Calculated properties

rhombohedral Ca1 Li4 P2 (R-3m, #166); r²SCAN; cell volume V (hexagonal axes): 346.2 Å³; number of atoms in the cell: 21
rhombohedral Al1 B6 Mg3 O1 (R3m, #160); r²SCAN; cell volume V (hexagonal axes, Z = 3): 303.6 Å³